DFT results

crystal	symmetry	theory	result
Ba2SrSb2	P-3m1	r2SCAN+rVV10	max. phonon frequency 145 cm^-1; ω_LO,max at Γ 145 cm^-1; DOS-weighted average phonon frequency ω_av 84 cm^-1; Θ_D from the first moment of the phonon DOS 160 K; width of the widest forbidden frequency range between phonon bands 0 cm^-1; vibrational energy at 0 K 15.5 meV/atom
CaHfSi2O7	C2	r²SCAN	max. phonon frequency 1097 cm^-1; ω_LO,max at Γ 1097 cm^-1; DOS-weighted average phonon frequency ω_av 460 cm^-1; Θ_D from the first moment of the phonon DOS 883 K; width of the widest forbidden frequency range between phonon bands 153 cm^-1; vibrational energy at 0 K 85.6 meV/atom
CuMnSnS4	#74	r²SCAN	max. phonon frequency 362 cm^-1; DOS-weighted average phonon frequency ω_av 201 cm^-1; Θ_D from the first moment of the phonon DOS 385 K; width of the widest forbidden frequency range between phonon bands 0 cm^-1; vibrational energy at 0 K 37.4 meV/atom; isochoric specific heat capacity (298 K) 0.437 J/g·K
Gd3OsO7	Amm2	r²SCAN	max. phonon frequency 843 cm^-1; DOS-weighted average phonon frequency ω_av 315 cm^-1; Θ_D from the first moment of the phonon DOS 604 K; width of the widest forbidden frequency range between phonon bands 0 cm^-1; vibrational energy at 0 K 58.6 meV/atom; isochoric specific heat capacity (298 K) 0.284 J/g·K
La2ScCrS6	P21/c	r²SCAN	max. phonon frequency 377 cm^-1; ω_LO,max at Γ 373 cm^-1; DOS-weighted average phonon frequency ω_av 202 cm^-1; Θ_D from the first moment of the phonon DOS 387 K; width of the widest forbidden frequency range between phonon bands 0 cm^-1; vibrational energy at 0 K 37.5 meV/atom
Sn5S6	#12	r2SCAN+rVV10	max. phonon frequency 229 cm^-1; DOS-weighted average phonon frequency ω_av 129 cm^-1; Θ_D from the first moment of the phonon DOS 247 K; width of the widest forbidden frequency range between phonon bands 0 cm^-1; vibrational energy at 0 K 23.9 meV/atom; isochoric specific heat capacity (298 K) 0.336 J/g·K
ilmenite-type ZnGeO3	R-3	r²SCAN	max. phonon frequency 721 cm^-1; ω_LO,max at Γ 709 cm^-1; DOS-weighted average phonon frequency ω_av 388 cm^-1; Θ_D from the first moment of the phonon DOS 745 K; width of the widest forbidden frequency range between phonon bands 10 cm^-1; vibrational energy at 0 K 72.2 meV/atom
Cu2CdGeTe2S2	#5	r²SCAN	max. phonon frequency 345 cm^-1; ω_LO,max at Γ 345 cm^-1; DOS-weighted average phonon frequency ω_av 156 cm^-1; Θ_D from the first moment of the phonon DOS 299 K; width of the widest forbidden frequency range between phonon bands 28 cm^-1; vibrational energy at 0 K 29.0 meV/atom
CaAlSiH	#156	r²SCAN	max. phonon frequency 1390 cm^-1; ω_LO,max at Γ 1376 cm^-1; DOS-weighted average phonon frequency ω_av 417 cm^-1; Θ_D from the first moment of the phonon DOS 800 K; width of the widest forbidden frequency range between phonon bands 443 cm^-1; vibrational energy at 0 K 77.6 meV/atom
Tl2Sn2S3	#15	r2SCAN+rVV10	max. phonon frequency 300 cm^-1; ω_LO,max at Γ 300 cm^-1; DOS-weighted average phonon frequency ω_av 124 cm^-1; Θ_D from the first moment of the phonon DOS 238 K; width of the widest forbidden frequency range between phonon bands 15 cm^-1; vibrational energy at 0 K 23.1 meV/atom
Ta5As4	#87	r²SCAN	max. phonon frequency 258 cm^-1; DOS-weighted average phonon frequency ω_av 165 cm^-1; Θ_D from the first moment of the phonon DOS 316 K; width of the widest forbidden frequency range between phonon bands 0 cm^-1; vibrational energy at 0 K 30.7 meV/atom; isochoric specific heat capacity (298 K) 0.176 J/g·K
NaBaZrF7	#62	r²SCAN	max. phonon frequency 561 cm^-1; ω_LO,max at Γ 561 cm^-1; DOS-weighted average phonon frequency ω_av 252 cm^-1; Θ_D from the first moment of the phonon DOS 483 K; width of the widest forbidden frequency range between phonon bands 11 cm^-1; vibrational energy at 0 K 46.8 meV/atom